Computed values

r2SCAN+rVV10 predicts that YFe₃ (R3̄m, no. 166) has a formation energy of 0.0 eV per atom.
DFT-r2SCAN predicts that Mg₅In₅Sn₂ (C2/m, no. 12) has a formation energy of -0.1 eV per atom.
DFT-r2SCAN predicts that TiNbP₂ (R3m, no. 160) has a formation energy of -1.1 eV per atom.
MACE-MPA-0 (machine-learned potential) predicts that cubic YOH (F4̄3m, no. 216) has a formation energy of -2.4 eV per atom.